Computed values

r2SCAN+rVV10 run on orthorhombic Cs2GeBrCl3 (Imm2, no. 44) finished: enthalpy of formation = -1.70 eV per atom
hybrid DFT (HSE06) run on TlRh2SbO6 (P63/m) finished: calculated minimum direct energy gap = 3.50 eV
r2SCAN+rVV10 run on rhombohedral TlPb3F9 (R-3, no. 148) finished: enthalpy of formation = -2.40 eV per atom
G0W0 with spin-orbit coupling run on monoclinic CsTl3F4 (Cm, no. 8) finished: calculated E_gap = 5.04 eV
PBE+SOC run on GeS, atomically thin sheet (remark: doubtful: it relaxed to a cell whose proportions differ from the given one's by over 8%) finished: CBM effective mass = 0.30 mₑ
DFT (LDA) run on rhombohedral ordered K0.5Li0.5Ta0.5Nb0.5O3 (R3, no. 146) finished: ρ_calc = 5.821 g/cm³, ⟨d_NN⟩ = 1.996 angstrom, cell parameter a = 5.460 angstrom, length of lattice vector c = 13.78 angstrom, avg. NN distance at the K site (6 neighbors) = 2.646 angstrom
r2SCAN+rVV10 run on SrCdSb2 (C2/m) finished: magnetic moment = 0.00 μB/atom
isotropic Eliashberg theory in PBEsol run on hexagonal Pt2ZrAl (P63/mmc, no. 194) finished: T_c (isotropic Migdal–Eliashberg) = 0.3 K
DFT-PBE run on orthorhombic RbBeF3 (P212121, no. 19) finished: enthalpy of formation = -3.14 eV per atom
hybrid DFT (HSE06) run on cubic KNa2Bi (Fm-3m, no. 225) finished: calculated minimum direct energy gap = 0.54 eV
PET-OMat-S (machine-learned potential) run on orthorhombic Ba2AlVO6 (Pmm2, no. 25) (remark: without LO-TO splitting) finished: ω_max(Γ) = 685 cm-1
DFT (r2SCAN) run on luzonite Cu3AsS4 finished: bulk modulus B = 82 GPa
DFT (r2SCAN) run on InS (Fm-3m) finished: magnetic moment = 0.00 μB/atom
derived from G₀W₀@HSE06 run on monoclinic K3NCl6 (C2/m, no. 12), start: HSE06 finished: band gap increase from HSE06 to G0W0 = 2.05 eV
r2SCAN, static, by perturbation theory run on triclinic NaAu(IO3)4 (P1, no. 1) finished: static Kurtz–Perry coefficient d_KP = 8.10 pm/V, directional maximum of static d_SHG for like polarizations = 16.00 pm/V
DFT (r2SCAN) run on hexagonal Hf2W3Re (P63/mmc, no. 194) finished: ρ_calc = 16.90 g/cm³, atomisation energy per atom = 7.61 eV per atom, total density of states (TDOS) at E_F = 0.48 per eV per atom
DFT (r2SCAN) run on tetragonal K2BiTaO6 (P4/mbm, no. 127) finished: ρ_calc = 6.97 g/cm³, E_hull (compound itself excluded from the hull) = 42 meV/atom, atomisation energy per atom = 4.97 eV per atom
DFT (r2SCAN) run on hexagonal Li8CrO6 (P63cm, no. 185) (remark: the magnetic order is undecided) finished: maximum on-site magnetic moment = 1.48 μB, μ_0M_s = 0.00 T, energy of the lowest non-ferromagnetic order relative to the ferromagnetic state = 0.0 meV per magnetic atom
DFT (r2SCAN) run on rhombohedral Li4SrSi2 (R-3m, no. 166) finished: frequency of the highest optical mode at q = 0 neglecting LO–TO splitting = 414 cm-1, minimum optical vibrational frequency = 113 cm-1, phonon ω_rms = 264 cm-1
G₀W₀@r2SCAN run on triclinic Lu2B4O8(C2O4) (P-1, no. 2) finished: calculated direct–fundamental quasiparticle gap difference (G₀W₀, electron–hole interaction neglected) = 0.02 eV
DFT-PBEsol run on orthorhombic InAl2As3 (Imm2, no. 44) finished: ρ_calc = 4.444 g/cm³, ⟨d_NN⟩ = 2.482 angstrom, cell parameter a = 4.108 angstrom, unit-cell edge length b = 12.32 angstrom, length of lattice vector c = 5.812 angstrom, avg. NN distance at the In site (4 neighbors) = 2.623 angstrom
hybrid DFT (HSE06) run on VBr3 (C2/c) finished: calculated minimum direct energy gap = 2.78 eV, ρ_calc = 3.34 g/cm³ [measured: VBr3 (BiI3 type, R-3): density = 4.2 g/cm³ (298 K, pycnometer)]
DFT (r2SCAN) run on orthorhombic LuThRu (Pnma, no. 62) finished: enthalpy of formation = -0.44 eV per atom
r2SCAN+rVV10 run on hexagonal Li2NiC (P6/mmm, no. 191) finished: ρ_calc = 3.00 g/cm³, atomisation energy per atom = 3.81 eV per atom, total density of states (TDOS) at E_F = 0.26 per eV per atom
r2SCAN+rVV10 run on monoclinic NaBP2O7 (P2/c, no. 13) finished: enthalpy of formation = -2.44 eV per atom
DFT (r2SCAN) run on LuGaWO6 (P312) finished: calculated E_gap = 3.21 eV
DFT (r2SCAN) run on orthorhombic Ca2AgBiS4 (Fmmm, no. 69) finished: ρ_calc = 4.77 g/cm³, E_hull (compound itself excluded from the hull) = 7 meV/atom, atomisation energy per atom = 4.03 eV per atom
DFT-PBEsol run on rhombohedral FeNiHf2O6 (R3, no. 146) finished: largest on-site spin moment = 3.657 μB
DFT-PBEsol run on hexagonal TiNb2CN2 (P-6m2, no. 187) finished: lowest q = 0 optical phonon frequency ν_opt (minus sign if imaginary) = 140.9 cm-1, phonon-induced electrical resistivity parallel to the basal plane at room temperature = 29.84 micro-ohm cm, phonon-induced electrical resistivity in the c direction at room temperature = 43.39 micro-ohm cm, dimensionless electron–phonon coupling λ_el-ph = 0.621, electron mean free path λ (300 K) = 3.292 nm
DFT-PBE run on LiReO4 (P-43m) finished: enthalpy of formation = -1.87 eV per atom [measured: LiReO4 (phase not stated): formation enthalpy = -253.4 kcal/mol (298 K)]
DFT (r2SCAN) run on orthorhombic Pt2RhO6 (Pnnm, no. 58) finished: ρ_calc = 10.24 g/cm³, E_hull (compound itself excluded from the hull) = 12 meV/atom, atomisation energy per atom = 4.48 eV per atom, total density of states (TDOS) at E_F = 0.29 per eV per atom
DFT (r2SCAN) run on orthorhombic Ca3PbSn2 (Cmcm, no. 63) finished: smallest principal value of ħω_p = 2.27 eV, solar absorptance of a flat surface = 57 %, plasmonic FOM (−Re ε/Im ε) at 555 nm = 0.00, reflectance R at λ = 555 nm = 47 %, daylight transmittance at a film thickness of 10 nm = 23 %, absolute reflectance anisotropy between polarizations at 555 nm = 27 points